Calculated properties

formula & space group & system & method & (0/+1) CTL above the VBM [eV] & (0/+1) CTL below the CBM [eV] \\
\hline
MgGa$_2$SiN$_4$ & I$\bar{4}$2m & $\mathrm{Si_{Ga}}$ & r2SCAN with HSE06 band edges & 4.15 & 0.05 \\